Simulation summary

At the RPA+ on r2SCAN's orbitals level, vacancy-assisted diffusion of substitutional Ge on Al sites in aluminum oxide (corundum, doubly negative) (remark: this method missed its lab check) shows a ΔE_m for migration in the (0 0 1) plane of 2.43 eV.